{"compound": "CdZn3O4", "space_group": "Pmn21", "system": "holes", "method": "HSE06+SOC", "Seebeck coefficient at 300 K and a carrier concentration of 1e+18 cm⁻³ [μV/K]": 622, "Seebeck coefficient at 300 K and a carrier concentration of 1e+19 cm⁻³ [μV/K]": 425, "Seebeck coefficient at 300 K and a carrier concentration of 1e+20 cm⁻³ [μV/K]": 236, "Seebeck coefficient at 300 K and a carrier concentration of 1e+21 cm⁻³ [μV/K]": 95}
{"compound": "Ba₂PtHfO₆", "space_group": "Fm3̄m", "system": "conduction electrons", "method": "r2SCAN+SOC", "Seebeck coefficient at 300 K and a carrier concentration of 1e+18 cm⁻³ [μV/K]": -644, "Seebeck coefficient at 300 K and a carrier concentration of 1e+19 cm⁻³ [μV/K]": -445, "Seebeck coefficient at 300 K and a carrier concentration of 1e+20 cm⁻³ [μV/K]": -248, "Seebeck coefficient at 300 K and a carrier concentration of 1e+21 cm⁻³ [μV/K]": -81}
{"compound": "Pr(OH)3", "space_group": "P63/m", "system": "holes", "method": "DFT-HSE06", "Seebeck coefficient at 300 K and a carrier concentration of 1e+18 cm⁻³ [μV/K]": 537, "Seebeck coefficient at 300 K and a carrier concentration of 1e+19 cm⁻³ [μV/K]": 340, "Seebeck coefficient at 300 K and a carrier concentration of 1e+20 cm⁻³ [μV/K]": 159, "Seebeck coefficient at 300 K and a carrier concentration of 1e+21 cm⁻³ [μV/K]": 60}
{"compound": "B-niobia", "space_group": "C2/c", "system": "holes", "method": "HSE06+SOC", "Seebeck coefficient at 300 K and a carrier concentration of 1e+18 cm⁻³ [μV/K]": 663, "Seebeck coefficient at 300 K and a carrier concentration of 1e+19 cm⁻³ [μV/K]": 465, "Seebeck coefficient at 300 K and a carrier concentration of 1e+20 cm⁻³ [μV/K]": 269, "Seebeck coefficient at 300 K and a carrier concentration of 1e+21 cm⁻³ [μV/K]": 100}
{"compound": "Ca₃Al₃NbSi₂O₁₄", "space_group": "P321", "system": "holes", "method": "r2SCAN+SOC", "remark": "The holes are so heavy that they may hop rather than move in bands, which the calculation assumes", "Seebeck coefficient at 300 K and a carrier concentration of 1e+18 cm⁻³ [μV/K]": 757, "Seebeck coefficient at 300 K and a carrier concentration of 1e+19 cm⁻³ [μV/K]": 559, "Seebeck coefficient at 300 K and a carrier concentration of 1e+20 cm⁻³ [μV/K]": 363, "Seebeck coefficient at 300 K and a carrier concentration of 1e+21 cm⁻³ [μV/K]": 181}
{"compound": "MoTe₄Br", "space_group": "P1̄", "system": "conduction electrons", "method": "HSE06+SOC", "Seebeck coefficient at 300 K and a carrier concentration of 1e+18 cm⁻³ [μV/K]": -527, "Seebeck coefficient at 300 K and a carrier concentration of 1e+19 cm⁻³ [μV/K]": -332, "Seebeck coefficient at 300 K and a carrier concentration of 1e+20 cm⁻³ [μV/K]": -160, "Seebeck coefficient at 300 K and a carrier concentration of 1e+21 cm⁻³ [μV/K]": -48}
{"compound": "MgHgCd₂S₄", "space_group": "I4̄2m", "system": "conduction electrons", "method": "HSE06+SOC", "Seebeck coefficient at 300 K and a carrier concentration of 1e+18 cm⁻³ [μV/K]": -288, "Seebeck coefficient at 300 K and a carrier concentration of 1e+19 cm⁻³ [μV/K]": -116, "Seebeck coefficient at 300 K and a carrier concentration of 1e+20 cm⁻³ [μV/K]": -31}
{"compound": "potassium tetraperoxoniobate(V) (K₃Nb(O₂)₄)", "space_group": "I4̄2m", "system": "holes", "method": "HSE06+SOC", "remark": "The holes are so heavy that they may hop rather than move in bands, which the calculation assumes", "Seebeck coefficient at 300 K and a carrier concentration of 1e+18 cm⁻³ [μV/K]": 735, "Seebeck coefficient at 300 K and a carrier concentration of 1e+19 cm⁻³ [μV/K]": 537, "Seebeck coefficient at 300 K and a carrier concentration of 1e+20 cm⁻³ [μV/K]": 340, "Seebeck coefficient at 300 K and a carrier concentration of 1e+21 cm⁻³ [μV/K]": 150}
{"compound": "Cu₂MgSiTe₄", "space_group": "I4̄2m", "system": "holes", "method": "r2SCAN+SOC", "remark": "The undoped crystal's own electrons and holes change the coefficient by 10 μV/K or more up to 10¹⁸ per cm³ at 900 K, and the second set's often at heavier doping and lower temperature too. Those values hang on the gap, and on giving electrons and holes the same relaxation time. r2SCAN usually makes a gap too narrow. HSE06 gives these bands a gap of 1.37 eV", "Seebeck coefficient at 300 K and a carrier concentration of 1e+18 cm⁻³ [μV/K]": 459, "Seebeck coefficient at 300 K and a carrier concentration of 1e+19 cm⁻³ [μV/K]": 265, "Seebeck coefficient at 300 K and a carrier concentration of 1e+20 cm⁻³ [μV/K]": 105, "Seebeck coefficient at 300 K and a carrier concentration of 1e+21 cm⁻³ [μV/K]": 38}
{"compound": "Ca₂AuN", "space_group": "Cmcm", "system": "conduction electrons", "method": "r2SCAN+SOC", "remark": "The undoped crystal's own electrons and holes change the coefficient by 10 μV/K or more up to 10²⁰ per cm³ at 300 K, up to 10²⁰ at 600 K and up to 10²¹ at 900 K, and the second set's often at heavier doping and lower temperature too. Those values, of which some even have their sign reversed, hang on the overlap, and on giving electrons and holes the same relaxation time. r2SCAN can close a real gap. HSE06 gives these bands no gap", "Seebeck coefficient at 300 K and a carrier concentration of 1e+18 cm⁻³ [μV/K]": 22, "Seebeck coefficient at 300 K and a carrier concentration of 1e+19 cm⁻³ [μV/K]": 19, "Seebeck coefficient at 300 K and a carrier concentration of 1e+20 cm⁻³ [μV/K]": -20, "Seebeck coefficient at 300 K and a carrier concentration of 1e+21 cm⁻³ [μV/K]": -21}
{"compound": "PbB₂O₃F₂", "space_group": "P31m", "system": "holes", "method": "HSE06+SOC", "Seebeck coefficient at 300 K and a carrier concentration of 1e+18 cm⁻³ [μV/K]": 678, "Seebeck coefficient at 300 K and a carrier concentration of 1e+19 cm⁻³ [μV/K]": 480, "Seebeck coefficient at 300 K and a carrier concentration of 1e+20 cm⁻³ [μV/K]": 288, "Seebeck coefficient at 300 K and a carrier concentration of 1e+21 cm⁻³ [μV/K]": 134}
{"compound": "ammonium beryllium borate fluoride (NH₄Be₂(BO₃)F₂)", "space_group": "R3", "system": "holes", "method": "r2SCAN+SOC", "Seebeck coefficient at 300 K and a carrier concentration of 1e+18 cm⁻³ [μV/K]": 726, "Seebeck coefficient at 300 K and a carrier concentration of 1e+19 cm⁻³ [μV/K]": 528, "Seebeck coefficient at 300 K and a carrier concentration of 1e+20 cm⁻³ [μV/K]": 331, "Seebeck coefficient at 300 K and a carrier concentration of 1e+21 cm⁻³ [μV/K]": 142}
{"compound": "CuIrSiS4", "space_group": "Imma", "system": "electrons", "method": "HSE06+SOC", "Seebeck coefficient at 300 K and a carrier concentration of 1e+18 cm⁻³ [μV/K]": -395, "Seebeck coefficient at 300 K and a carrier concentration of 1e+19 cm⁻³ [μV/K]": -207, "Seebeck coefficient at 300 K and a carrier concentration of 1e+20 cm⁻³ [μV/K]": -72}
{"compound": "In₂BP₃O₁₂", "space_group": "P6₃/m", "system": "holes", "method": "r2SCAN+SOC", "remark": "The holes are so heavy that they may hop rather than move in bands, which the calculation assumes", "Seebeck coefficient at 300 K and a carrier concentration of 1e+18 cm⁻³ [μV/K]": 770, "Seebeck coefficient at 300 K and a carrier concentration of 1e+19 cm⁻³ [μV/K]": 572, "Seebeck coefficient at 300 K and a carrier concentration of 1e+20 cm⁻³ [μV/K]": 374, "Seebeck coefficient at 300 K and a carrier concentration of 1e+21 cm⁻³ [μV/K]": 181}
{"compound": "Zn₃Mo₂O₉", "space_group": "P2₁/m", "system": "conduction electrons", "method": "HSE06+SOC", "remark": "The electrons are so heavy that they may hop rather than move in bands, which the calculation assumes", "Seebeck coefficient at 300 K and a carrier concentration of 1e+18 cm⁻³ [μV/K]": -683, "Seebeck coefficient at 300 K and a carrier concentration of 1e+19 cm⁻³ [μV/K]": -484, "Seebeck coefficient at 300 K and a carrier concentration of 1e+20 cm⁻³ [μV/K]": -290, "Seebeck coefficient at 300 K and a carrier concentration of 1e+21 cm⁻³ [μV/K]": -116}
{"compound": "post-perovskite calcium tin oxide", "system": "holes", "method": "r2SCAN+SOC", "Seebeck coefficient at 300 K and a carrier concentration of 1e+18 cm⁻³ [μV/K]": 787, "Seebeck coefficient at 300 K and a carrier concentration of 1e+19 cm⁻³ [μV/K]": 589, "Seebeck coefficient at 300 K and a carrier concentration of 1e+20 cm⁻³ [μV/K]": 393, "Seebeck coefficient at 300 K and a carrier concentration of 1e+21 cm⁻³ [μV/K]": 207}